Computed values

## KBS4O12Cl4 (space group Cc, no. 9)
r2SCAN results
remark: has imaginary modes; without LO-TO splitting
top zone-centre optical mode: 1414 cm^-1

## CaZrBi2 (space group R-3m)
HSE12s results
remark: without LO-TO splitting
top zone-centre optical mode: 182 cm^-1